Simulation summary

At the r²SCAN level, Ga2OsO6 [P42/mnm] shows a states at Fermi level with spin-orbit coupling of 0.19 per eV per atom.